## WGdN$_3$ [#11]
r²SCAN results
elastic constant (C44): 84.6 GPa
elastic constant (C55): 42.0 GPa
elastic constant (C66): 67.2 GPa
elastic constant (C15): 17.9 GPa
elastic constant (C25): -2.0 GPa
elastic constant (C35): -5.9 GPa

## RhRb$_6$F$_{12}$ [#2]
r²SCAN results
energy above hull: 26 meV/atom
cohesive energy: 3.47 eV/atom
density: 3.89 g/cm³

## (021) SnTi$_3$C surface [#63], Ti-terminated, with Sn beneath and, on the other side, Ti-terminated, with C and Ti beneath
r²SCAN results
mean surface energy: 2.02 J/m²
mean tensile surface stress averaged over directions: 1.4 N/m

## Bi$_3$ScSb$_2$Te$_9$ [#156], +1% [11-20] uniaxial strain
HSE06+D3 results
calculated smallest direct gap: 0.621 eV
energy relative to the unstrained cell: 0.591 meV/atom
uniaxial stress, positive in tension: 0.561 GPa